DFT results

## silicon calcium oxynitride glass (Ca/(Si+Ca) = 0.22, N/(N+O) = 0.65)
r2SCAN with HSE06's shift results
remark: a learned potential made the glass
calculated Tauc gap: 4.717 eV
refractive index at 633 nm: 1.890

## amorphous Si78Al22 oxynitride with 64% N
r2SCAN with HSE06's shift results
remark: a learned potential made the glass
calculated Tauc gap: 5.046 eV
refractive index at 633 nm: 1.869

## Ga0.3Ge0.15Se0.55 glass
r2SCAN with HSE06's shift results
remark: a learned potential made the glass; this method failed a lab check: Tauc gap, between like materials
calculated Tauc gap: 1.45 eV

## HfZrOx glass (Hf:Zr = 79:21)
r2SCAN with HSE06's shift results
remark: a learned potential made the glass
calculated Tauc gap: 5.304 eV
refractive index at 633 nm: 2.108

## boron silicon oxynitride glass (Si/(B+Si) = 0.48, N/(N+O) = 0.41)
r2SCAN with HSE06's shift results
remark: a learned potential made the glass
calculated Tauc gap: 5.142 eV
refractive index at 633 nm: 1.679

## Ta0.41Zr0.35Ti0.24O2.205 glass
r2SCAN with HSE06's shift results
remark: a learned potential made the glass
calculated Tauc gap: 4.313 eV
refractive index at 633 nm: 2.210

## amorphous Hf50Al18Si18Zr14 oxynitride with 44% N
r2SCAN with HSE06's shift results
remark: a learned potential made the glass
calculated Tauc gap: 3.601 eV
refractive index at 633 nm: 2.277

## Ti0.49Nb0.3Si0.14W0.07O2.22 glass
r2SCAN with HSE06's shift results
remark: a learned potential made the glass
calculated Tauc gap: 4.075 eV
refractive index at 633 nm: 2.160

## Al0.54Y0.24Si0.22O1.61 glass
r2SCAN with HSE06's shift results
remark: a learned potential made the glass
calculated Tauc gap: 6.078 eV
refractive index at 633 nm: 1.695

## amorphous Hf64Mg30Al6 oxide
r2SCAN with HSE06's shift results
remark: a learned potential made the glass
calculated Tauc gap: 5.63 eV
refractive index at 633 nm: 1.973

## amorphous Ti46Ta32Nb22 oxide
r2SCAN with HSE06's shift results
remark: a learned potential made the glass
calculated Tauc gap: 4.122 eV
refractive index at 633 nm: 2.263

## Ge0.55Ti0.45O2 glass
r2SCAN with HSE06's shift results
remark: a learned potential made the glass
calculated Tauc gap: 4.303 eV
refractive index at 633 nm: 1.945